Computed values

| Compound | Space group | Case | Theory | Remark | Result |
|---|---|---|---|---|---|
| orthorhombic perovskite PrRuO3 | - | - | HSE06 | 4f levels left out | theoretical minimum vertical gap between the valence and conduction bands 1.74 eV |
| TaSe5 | Cmcm | +1% biaxial strain in the (100) plane, other dimensions held | HSEsol | - | theoretical band gap 0.0 eV |
| monoclinic V2WO8 | Cm | - | r2SCAN+SOC | - | ratio of electrical conductivity to relaxation time at 900 K without doping 0.00056 ×10¹⁸ per Ω m s |
| tetragonal MgAu6Ga | P4/mmm | - | r2SCAN | - | ρλ along the worst axis 10.3 ×10⁻¹⁶ Ω m² |